Calculated properties

compound	space group	functional	remark	result
NaCoCl3	C2/c	r2SCAN+U+rVV10	-	total magnetic moment per formula unit 0.00 μB
SrSiH6	R-3m	r2SCAN+rVV10	-	magnetic moment 0.00 μB per formula unit
CrMnSi2	P2_1	PBE	-	total spin moment 2.10 μB/formula unit
Ni5AlSi	P4/mmm	r2SCAN	the magnetic order is undecided	net moment 0.31 μB/formula unit
Th2SbN	P4/nmm	r2SCAN	-	total spin moment 0.00 μB/formula unit
ZrCo4P2	P4_2/mnm	HSE06	other calculations of this phase find no net moment	magnetic moment 6.29 μB/formula unit
Ca4Nb2O9	P-3c1	r2SCAN	-	total magnetic moment 0.00 μB per formula unit
CuHg24Cd7Se32	Cm	r2SCAN+rVV10	-	magnetic moment 0.00 μB per formula unit
Li3Sr4H12	I4/mmm	r2SCAN	-	total magnetic moment 0.00 μB/formula unit
YSb (yttrium antimonide)	P6_3/mmc	r2SCAN+rVV10	-	magnetic moment per formula unit 0.00 μB
Cr2Ni3B6	Amm2	r2SCAN	-	net magnetic moment 0.00 μB per formula unit
AgBiOSe	P4/nmm	HSE06+D3	-	net magnetic moment 0.00 μB/formula unit
Ca2Ni4Ag3	Cmcm	PBE	another spin order may be lower	net moment per formula unit 0.71 μB
BiInSe3	R3m	vdW-DF3-opt2	-	magnetic moment per formula unit 0.00 μB
marcasite FeTe2	Pnnm	BLYP	-	total spin moment 0.00 μB/formula unit
Cu2MnCl6	P2_1/c	r2SCAN+U	-	total magnetic moment per formula unit 0.00 μB
PdHfS2	P3m1	r2SCAN+rVV10	-	total spin moment 0.00 μB/formula unit
Co3GaAl3	R-3m	r2SCAN	the magnetic order is undecided	net moment per formula unit 0.00 μB
HfZr2N	Cmc2_1	r2SCAN	-	net magnetic moment per formula unit 0.00 μB
InBO3 (indium borate)	Cmcm	r2SCAN+rVV10	-	total spin moment 0.00 μB per formula unit
MnPbSb2O8	Cmmm	HSE06	another spin order may be lower	net magnetic moment 3.15 μB/formula unit
MgCN2 (magnesium cyanamide)	R-3m	r2SCAN+rVV10	-	net magnetic moment 0.00 μB per formula unit
OsIr	P4/nmm	r2SCAN	-	net magnetic moment per formula unit 0.00 μB
Sc3TiFe2Si4	Cm	r2SCAN	-	magnetic moment 0.00 μB per formula unit
LaYPbBi	Cmcm	r2SCAN	-	magnetic moment 0.00 μB per formula unit
BaInCoO4	P212121	r2SCAN	-	net moment per formula unit 0.00 μB
SrCuGa	P2_13	r2SCAN+rVV10	-	total spin moment per formula unit 0.00 μB
CsInO2	P6_3/mmc	r2SCAN+rVV10	-	magnetic moment 0.00 μB per formula unit
AgBi(SeO4)2	I-4	HSE06	-	magnetic moment 0.00 μB/formula unit
BaCo4InO7	F-43m	r2SCAN+U	-	magnetic moment 0.00 μB per formula unit
CaMgSn	Pnma	r2SCAN	-	net moment 0.00 μB per formula unit
Li2HgPd2O4	C2/m	r2SCAN	-	net moment 0.00 μB per formula unit